DFT results

1. Y$_3$ScO$_6$ (space group Ia-3), Zr substituting for Sc, optimal growth conditions for forming the defect: r2SCAN with HSE06 band edges (remark: further charges may be stable) formation energy (E$_F$ = E$_g$/2) -1.70 eV
2. Pt2AlO6 (space group Pnnm): r²SCAN log-log slope of magnetic moment versus volume 0.08, bulk modulus under hydrostatic loading 167 GPa
3. AgTaS$_2$ (space group P6$_3$/mmc): r²SCAN (remark: metallic, and in good metals electrons carry most of the heat) B/G 2.79, speed of sound (longitudinal) 4.43 km/s, speed of sound (transverse waves) 2.18 km/s, average sound speed v$_{avg}$ 2.45 km/s, Debye temperature T$_D$ 274 K, minimum lattice thermal conductivity 0.69 W/m·K
4. CsLi$_3$Pb$_4$Cl$_{12}$ (space group Im-3): r2SCAN+rVV10 number of electrons in occupied 5p states per Cs atom 6.0, band center ε_5p − E$_{VBM}$ of occupied Cs states -7.49 eV, number of electrons in occupied 6s states per Pb atom 2.0, band center ε_6s − E$_{VBM}$ of occupied Pb states -6.44 eV, number of electrons in occupied 6p states per Pb atom 1.3, number of electrons in occupied 3p states per Cl atom 5.6
5. HfBaSi₃O₉ (space group P6̄c2), Al_Si center: r2SCAN with HSE06 band edges (remark: further charges may be stable) ε(-1/0) − E$_v$ 1.75 eV, E$_c$ − ε(-1/0) 4.73 eV
6. Hf$_2$ZrC$_3$ (space group P-3m1), (10-10) surface, C (out of HfC) termination above Hf (out of HfC) and ZrC: r²SCAN WF 5.0 eV
7. Pt$_9$Sn$_2$Sb (space group P4/mmm): r²SCAN antimony electric field gradient (V$_{zz}$) 1.56 ×10²¹ V/m², antimony electric field gradient (EFG) asymmetry parameter 0.00, size of the Sb NMR quadrupolar coupling C$_Q$ 20.5 MHz, maximum antimony nuclear quadrupole resonance (NQR) frequency 6.15 MHz
8. Y4Hf3O12 (space group P-1), interstitial Hf: HSE06 ε(+2/+4) − E$_v$ 4.42 eV, E$_c$ − ε(+2/+4) 1.70 eV, ε(+1/+2) − E$_v$ 4.91 eV, E$_c$ − ε(+1/+2) 1.21 eV
9. NbNiIrGa (space group I-4m2): r²SCAN total magnetic moment per atom 0.2 μB/atom
10. dizirconium carbide (Zr$_2$C) (space group P-3m1), cell parameters taken from Ti$_2$C: HSE06 calculated E$_{gap}$ 0.0 eV
11. Ga$_2$AlB$_2$As$_5$ (space group Cm): r²SCAN lattice parameter along the a axis 19.75 Å, cell parameter along the b axis 3.741 Å, c lattice constant 5.296 Å, ρ 4.956 g/cm^3, average nearest-neighbor distance 2.216 Å, conventional-cell β 105.5 deg
12. SrF$_2$(110)/monolayer WSe$_2$ stack: r2SCAN+rVV10 (remark: an idealized interface; this method failed its lab check) inverse interfacial capacitance density in the optical limit 9.7 m²/F, interface contribution to EOT (frozen ions) 3.3 Å
13. C$_{17}$H$_{10}$BrNO$_3$ (space group P-1): r2SCAN+rVV10 conduction-band effective mass 5.30 mₑ
14. CeGdCl$_3$ (space group C2/m): r2SCAN+U number of electrons in occupied 4f states per Gd atom 7.1, band center ε_4f − E$_{VBM}$ of occupied Gd states -6.32 eV, number of electrons in occupied 3p states per Cl atom 5.4, band center ε_3p − E$_{VBM}$ of occupied Cl states -5.73 eV
15. W$_5$MoAl$_2$ (space group P-4m2), neutral vacant Al site, 32 atoms per supercell: r²SCAN mean radial displacement of the defect's first coordination shell (positive outward) -0.046 Å, displacement d$_{max}$ of the most displaced host atom 0.051 Å
16. chalcopyrite copper aluminium ditelluride: HSE06 calculated smallest direct band-gap energy E$_g$,dir 2.21 eV, calculated band-gap energy (incl. SOC) 1.99 eV [measured: band gap = 2.06 eV]
17. Sr$_3$In$_2$P$_4$ (space group Pnnm): AMSET (on r2SCAN's bands) μ$_e$ in the photodiode 216.2 cm² V⁻¹ s⁻¹, mobility μ$_p$ of holes in the photodiode material 59.9 cm² V⁻¹ s⁻¹
18. melilite-type Sr$_2$MnSi$_2$O$_7$: r2SCAN+U paramagnetic Curie–Weiss temperature -7.0 K
19. Li$_2$YNpS$_4$ (space group P2/m): HSE06 calculated E$_{gap}$ 1.8 eV
20. Ru$_3$Al$_5$ (space group I4mm): PET-OMAD-S (machine-learned potential) bulk modulus K 152 GPa
21. AlInAs$_2$(100) [zincblende (110)] on trigonal SiO$_2$(01-11): r2SCAN+rVV10 with HSE06 band edges valence band offset ΔE$_v$ (positive if lower in the substrate) 3.54 eV, conduction band offset ΔE$_c$ (positive if lower in the substrate) -2.92 eV
22. Ba$_5$V$_3$O$_{12}$F (space group P6$_3$/m), Pm substituting for Ba, 4f site at (1/3, 2/3, 0.0): r2SCAN with HSE06 band edges (remark: further charges may be stable) 0–0 transition energy for hole capture starting from charge state 0 4.75 eV, lattice relaxation energy for hole capture by the 0 charge state 0.45 eV, ⟨ħω⟩ (h⁺ capture, initial q = 0) 75 meV, Huang–Rhys factor (lower bound) for hole capture in the 0 charge state 5.9, luminescence peak if a centre of charge 0 captures a hole radiatively 4.31 eV
23. In$_8$As$_7$P (space group F-43m), vacant As site, 4a site (0, 0, 0), most favorable growth conditions for the defect: r2SCAN+rVV10 with HSE06 band edges (remark: further charges may be stable) formation energy (E$_F$ = E$_g$/2) 1.63 eV
24. Sc$_6$Ni$_2$Sn (space group Immm): r²SCAN number of electrons in occupied 5p states per Sn atom 3.5, Sn 5p-band center vs. E$_F$ (occupied states) -2.72 eV